Compound; Space group; Case; Method; Remark; Result
rhombohedral ordered Cd0.4Hg0.2Mg0.4S; R3m, rhombohedral; -; DFT (PBEsol); -; lowest optical phonon frequency at Γ (imaginary shown as negative) 25.37 cm-1
orthorhombic PdNiTi2; Pmm2, orthorhombic; -; r2SCAN meta-GGA; -; "main component V_zz of the EFG tensor at Ni -1.14 ×10²¹ V/m²; quadrupole asymmetry parameter for nickel 0.18; Ni NQCC (absolute value) 4.47 MHz; highest Ni NQR frequency 2.25 MHz; main component V_zz of the EFG tensor at Pd -1.23 ×10²¹ V/m²; quadrupole asymmetry parameter for palladium 0.46"
tetragonal Al2Au7Ag; I4/mmm, tetragonal; (103) facet; r2SCAN meta-GGA; -; electron work function 4.8 eV
orthorhombic Tl2KSb; Cmcm, orthorhombic; -; r2SCAN+rVV10; -; formation energy per atom -0.3 eV/atom
rhombohedral Zn6HgSe7; R3m, rhombohedral; -; r2SCAN+rVV10; -; calculated min. direct gap 0.744 eV
cubic NiCo3N; Pm-3m, cubic; -; r2SCAN meta-GGA; -; "mean Bader effective charge Q_B of Co 0.51 e; mean Bader effective charge Q_B of Ni -0.11 e; mean Bader effective charge Q_B of N -1.41 e"
rhombohedral lanthanum aluminium oxide; -; Hf–vacancy complex (Hf_Al–v_Al); HSE06 hybrid DFT; a level of Hf_Al–v_Al may be missing; pairing energy for Hf_Al[+1] + v_Al[−3] → (Hf_Al–v_Al)[−2] (> 0 is attractive) 0.16 eV
cubic RuMoV2; Fm-3m, cubic; -; DFT (PBEsol); doubtful; mean Fermi velocity ⟨v_F⟩ 3.076 10⁵ m/s
Tl2Cr2SnS6; P-31m; -; r2SCAN meta-GGA; -; "electron occupation of the 6s subshell per thallium atom 1.8; thallium 6s band centre (filled states only, valence band top at zero) -4.68 eV; electron occupation of the 6p subshell per thallium atom 0.9; electron occupation of the 3d subshell per chromium atom 4.7; chromium 3d band centre (filled states only, valence band top at zero) -2.06 eV; electron occupation of the 5s subshell per tin atom 1.2"
monoclinic barium sulphite; Pm, monoclinic; -; r2SCAN meta-GGA; signs depend on the cell's orientation; "piezoelectric stress coefficient e31 0.01 C m⁻²; piezoelectric stress coefficient e32 0.02 C m⁻²; piezoelectric stress coefficient e33 -0.04 C m⁻²; piezoelectric stress coefficient e35 0.27 C m⁻²"
CaLa2GaN; P4/mmm; -; r2SCAN+rVV10; -; incompressibility 68 GPa
a-(SnO2)0.6(MgO)0.289(Ga2O3)0.111; -; -; r2SCAN+rVV10; "a learned potential made the glass; this method failed its lab check; its conductivities tend to be low"; "thermal conductivity at 300 K from Allen-Feldman theory 0.868 W/(m·K); D_th at 300 K 0.343 mm²/s"
monoclinic V2NiSe4; C2/m, monoclinic; -; r2SCAN meta-GGA; -; total magnetic moment per atom 0.0 μB per atom
Sc0.25V0.75N; Fm-3m, cubic; randomly substituted solid solution; r2SCAN meta-GGA; -; "mixing energy 21.9 meV atom⁻¹; regular-solution coefficient of the mixing energy 0.233 eV per shared site; D_calc 5.55 g/cm3; relative excess volume V^E/V_Vegard -0.1 %"
rhombohedral VBe2RbF8; R-3, rhombohedral; -; r2SCAN+U; -; total magnetic moment per atom 0.2 μB per atom
monoclinic zirconium trisulphide; P2_1/m, monoclinic; n-type carriers; r2SCAN + spin-orbit coupling; -; "peak thermoelectric power factor per relaxation time at 300 K 7.0 ×10¹⁰ W/(m K² s); peak thermoelectric power factor per relaxation time at 600 K 16 ×10¹⁰ W/(m K² s); peak thermoelectric power factor per relaxation time at 900 K 39 ×10¹⁰ W/(m K² s)"
monoclinic WEuF6; C2/m, monoclinic; -; r2SCAN+U; -; "electron occupation of the 2p subshell per fluorine atom 5.6; occupied F 2p band centre relative to E_F -6.43 eV"
trigonal TaGeSi; P3_212, trigonal; -; r2SCAN meta-GGA; 42% if the elements aren't told apart; Wulff area ratio A_{hkl}/A_total for the dominant form 24.8 %
Sr2FeScO5; Cmc21; at 300 K; r2SCAN+U; -; "lattice thermal conductivity κ_L 4.2 W/(m·K); κ_L (isotopically pure) 4.2 W/(m·K); κ_L at 100 nm grain size 3.2 W/(m·K); lattice contribution to the thermal diffusivity 1.7 mm²/s; volumetric heat capacity at constant volume 2.53 MJ/(m³ K); anharmonic phonon line width in % of frequency (heat-capacity-weighted average) 2.4"
Ba4Fe2WMoO12; C2; -; r2SCAN+U; -; "energy above hull (E_hull) 0.0 meV atom⁻¹; D_calc 6.94 g/cm3"
AuSn4Te5; I4/mmm; -; r2SCAN+rVV10; -; "elastic shear modulus 23.9 GPa; Young's modulus E 62.1 GPa; Poisson's ratio ν 0.30; D_calc 7.34 g/cm3; bulk modulus (K) 51.5 GPa; elastic anisotropy (universal index) 2.9"
C15 Rh2Sr; -; -; r2SCAN meta-GGA; -; "unscreened Drude ħω_p 4.40 eV; lowest plasmon excitation energy 9.31 eV; −ε_1/ε_2 at 633 nm 0.71; solar absorptivity of the opaque material 33 %; light transmittance τ_v of a 10 nm layer 27 %; mean imaginary dielectric constant ε₂ due to interband transitions at wavelengths of 800 to 2500 nm 49"
Fm-3m PbSe(100)/R-3m NiBr2(0001) interface; -; -; r2SCAN+rVV10 with HSE06 band edges; -; E_v(PbSe) - E_v(NiBr2) 2.35 eV
hexagonal AlInO3; P6_3/mmc, hexagonal; native O interstitial (O_i); r2SCAN with HSE06 band edges; further charges may be stable; "ε(−1/0) − E_v 2.61 eV; E_c − ε(−1/0) 1.44 eV; ε(−2/−1) − E_v 2.65 eV; E_c − ε(−2/−1) 1.40 eV"